Calculated properties

| compound | space group | case | method | minimum vertical separation between the two lowest conduction bands near the CBM (HSE06, up to 5 eV) [eV] | HSE06 limited electron DOS mass [m₀] |
|---|---|---|---|---|---|
| HfSeS₂ | P2₁/m, No. 11 | carriers: electrons | HSE06 hybrid DFT | 0.21 | 0.71 |